r²SCAN+rVV10 gives the 189Os Mössbauer spectrum of OsBr3Cl (Cc) an Os Mössbauer isomer shift with respect to the ¹⁸⁹Ir source of 0.95 mm/s.
r²SCAN+rVV10 predicts that the 189Os Mössbauer spectrum of Cl4F2OsTl2 (C2/m) has an Os Mössbauer isomer shift with respect to the ¹⁸⁹Ir source of 0.99 mm/s.
r²SCAN+rVV10 predicts that the 189Os Mössbauer spectrum of Cl4OsY4 (C2/c) has an Os Mössbauer isomer shift with respect to the ¹⁸⁹Ir source of -1.53 mm/s.
DFT (r2SCAN) gives the 189Os Mössbauer spectrum of MgO6OsSr (P312) an Os Mössbauer isomer shift with respect to the ¹⁸⁹Ir source of -2.84 mm/s.
DFT (r2SCAN) gives the 189Os Mössbauer spectrum of CeOs4Sb12 (Im-3) an Os Mössbauer isomer shift with respect to the ¹⁸⁹Ir source of 0.77 mm/s.
DFT (r2SCAN) predicts that the 189Os Mössbauer spectrum of BaO8OsP2 (C2/m) has an Os Mössbauer isomer shift with respect to the ¹⁸⁹Ir source of 1.33 mm/s.
DFT (r2SCAN) predicts that the 189Os Mössbauer spectrum of FeO6OsRb (P312) has an Os Mössbauer isomer shift with respect to the ¹⁸⁹Ir source of -2.62 mm/s.